Calculated properties

We ran r2SCAN on InZnCa2 (P4/mmm) and found that its volume of the unit cell is 106.2 Å³, its number of atoms in the cell is 4 and its volume per atom is 26.56 Å³.

When TlLaSe2 (R-3m) is calculated with r2SCAN, the cell volume (hexagonal axes) is 388.8 Å³, the number of atoms in the cell is 12 and the volume per atom is 32.40 Å³.

When SnTi3O8 (C222) is calculated with PBE, the conventional cell volume (24 atoms) is 296.9 Å³.

When WSb2F (P1) is calculated with r2SCAN+rVV10, the unit cell volume is 1712 Å³ and the number of formula units Z is 19.

We ran r2SCAN+rVV10 on Fr3Cl2F (P-3m1) and found that its unit cell volume is 227.2 Å³, its number of atoms in the cell is 6 and its volume per atom is 37.87 Å³.

We ran HSE06 on Ga3PN2 (Cmc2_1) and found that its unit-cell volume is 332.6 Å³ and its number of atoms in the cell is 24.

When CuZr (P-6m2) is calculated with PBEsol, the volume of the conventional unit cell is 34.38 Å³ and the number of atoms in the cell is 2.

When Al3Cu3Co2 (P-6m2) is calculated with PBE, the unit cell volume (8 atoms) is 105.6 Å³.

When Ba8Sc2Cr4Hf5Ge2V2O20 (P4/mmm) is calculated with r2SCAN, the cell volume is 672.5 Å³ and the number of formula units Z is 1.

We ran MACE-MPA-0 (machine-learned potential) on AlGaZnSe4 (I-4) and found that its cell volume V (Z = 2) is 352.1 Å³ and its volume per atom is 25.15 Å³.

We ran PET-MAD-S 1.6 (machine-learned potential) on NaAs (P4/mmm) and found that its unit cell volume is 40.02 Å³, its number of atoms in the cell is 2 and its volume per atom is 20.01 Å³.

When LaRhGe (P4/nmm) is calculated with PBE, the volume of the conventional unit cell is 131.2 Å³, the number of formula units Z is 2 and the volume per atom is 21.86 Å³.